We ran r²SCAN on trigonal MgWSiO6 (P312) and found that its total magnetic moment is 0.00 μB/formula unit.

When tetragonal RhBe2 (I4/mmm) is calculated with r²SCAN, the total magnetization is 0.00 μB per formula unit.

We ran PBE on monoclinic HfZrSiO6 (C2/c) and found that its total magnetic moment is 0.00 μB per formula unit.

When orthorhombic Nb6Mo2CoNi3Cu4 (Fmm2) is calculated with HSE06 (remark: another spin order may be lower), the net magnetic moment is 0.68 μB/formula unit.

When YMn4P2 (P42/mnm) is calculated with r²SCAN, the net magnetic moment is 0.00 μB/formula unit.

When cubic Nb3Ru (Pm-3n) is calculated with r²SCAN, the magnetic moment is 0.00 μB per formula unit.

When tetragonal CsBaBi (P4/nmm) is calculated with r2SCAN+rVV10, the magnetic moment is 0.00 μB/formula unit.

We ran HSE06 on Na2TiMoO6 (P-1) and found that its total magnetic moment per formula unit is 0.00 μB.